{"formula": "AlAs", "sg": "F-43m", "case": "Au migration by the interstitial mechanism, zinc-blende, charge -1", "xc": "HSE06", "migration energy (E_m) for three-dimensional transport [eV]": 0.79}
{"formula": "Pt4B3", "sg": "C2/c", "xc": "r²SCAN", "intrinsic resistivity at 300 K [μΩ cm]": 30.6}
{"formula": "zinc yttrium carbide ZnY3C", "sg": "Pm-3m", "xc": "PBEsol", "G_H [GPa]": 40.23, "VRH-averaged elastic modulus E [GPa]": 102.6, "c11 [GPa]": 127.4, "c12 [GPa]": 50.38, "c44 [GPa]": 41.43, "free-carrier plasma energy averaged over all directions [eV]": 2.507}
{"formula": "AgIn2AsS2", "sg": "I-4m2", "xc": "r²SCAN", "r2SCAN electron-phonon coupling constant λ at a doping of 0.1 holes per atom": 0.27, "logarithmic average phonon frequency ω_log at 0.1 holes per atom in r2SCAN [meV]": 8.5, "r2SCAN-based critical temperature for superconductivity in anisotropic theory under p-type doping of 0.1 holes per atom [K]": 0.0, "r2SCAN-calculated critical temperature for superconductivity at a hole doping level of 0.1 per atom [K]": 0.0}
{"formula": "Fr2Mg2Po3", "sg": "C2/m", "xc": "HSE06", "theoretical energy gap [eV]": 1.35}
{"formula": "La3Ge4Si2N11", "sg": "P4bm", "xc": "r²SCAN", "E_form [eV atom⁻¹]": -0.99}
{"formula": "Hg3SSe2", "sg": "P3m1", "xc": "PET-MAD-S 1.6 (machine-learned potential)", "volume [Å^3/atom]": 28.6}
{"formula": "La2Ag3ZnGa4 intermetallic", "sg": "P-4m2", "xc": "r²SCAN", "stiffness coefficient c11 [GPa]": 135, "stiffness coefficient c12 [GPa]": 37.7, "stiffness coefficient c13 [GPa]": 70.1, "stiffness coefficient c33 [GPa]": 111, "stiffness coefficient c44 [GPa]": 41.1, "stiffness coefficient c66 [GPa]": 27.9}
{"formula": "ML PtTe2 in contact with Sb(01-12)", "xc": "r2SCAN+rVV10 with HSE06 band edges", "remark": "this method failed a lab check: a barrier's change between two contacts, against spectra", "barrier height Φ_Bn [eV]": 0.544, "barrier height Φ_Bp [eV]": 0.107}
{"formula": "mercury zinc sulfide Hg2ZnS3", "sg": "Cmc2_1", "case": "free holes", "xc": "HSE06 + SOC", "Seebeck coefficient at 900 K and a carrier concentration of 1e+18 cm⁻³ [uV/K]": 698, "Seebeck coefficient at 900 K and a carrier concentration of 1e+19 cm⁻³ [uV/K]": 502, "Seebeck coefficient at 900 K and a carrier concentration of 1e+20 cm⁻³ [uV/K]": 307, "Seebeck coefficient at 900 K and a carrier concentration of 1e+21 cm⁻³ [uV/K]": 137}
{"formula": "potassium titanium tin oxide K2TiSnO4", "sg": "Pmmn", "xc": "r2SCAN + SOC", "r²SCAN bandgap including SOC [eV]": 2.93}
{"formula": "RbVBrCl4", "sg": "C2/m", "xc": "r2SCAN+U+rVV10", "minimum V–Cl interatomic distance [angstrom]": 2.17, "minimum V–Br interatomic distance [angstrom]": 2.52, "minimum Rb–Cl interatomic distance [angstrom]": 3.26}
{"formula": "molybdenum nickel phosphide MoNiP", "sg": "Pnma", "xc": "r²SCAN", "ρλ along the worst axis [×10⁻¹⁶ Ω m²]": 14.5}
{"formula": "yttrium indium selenide YInSe3", "sg": "R3m", "xc": "r2SCAN+rVV10", "EFG V_zz (Y) [×10²¹ V/m²]": 1.72, "asymmetry parameter η of the Y EFG tensor": 0.00, "EFG V_zz (In) [×10²¹ V/m²]": -4.71, "asymmetry parameter η of the In EFG tensor": 0.00, "In quadrupolar coupling magnitude [MHz]": 88.0, "highest zero-field quadrupole resonance frequency of the In nuclei [MHz]": 14.7}
{"formula": "perovskite LaTmO3", "case": "Zr-on-La substitution (Zr_La)", "xc": "r2SCAN with HSE06 band edges", "remark": "4f levels left out", "donor level (+1/0) above E_v [eV]": 4.94, "donor level (+1/0) below E_c [eV]": 1.51, "triple acceptor level (−2/−3) above E_v [eV]": 5.72, "triple acceptor level (−2/−3) below E_c [eV]": 0.72}
{"formula": "amorphous Si78Mg14Y8 oxynitride with 37% N", "xc": "a learned potential", "density (d) [g/cc]": 2.923, "atomic number density ρ_0 [atoms/nm³]": 79.916, "cation coordination number (average)": 4.304}